With r2SCAN+D4, we obtain for stibioclaudetite (SbAsO3) a unit-cell volume (Z = 4) of 322.2 Å³.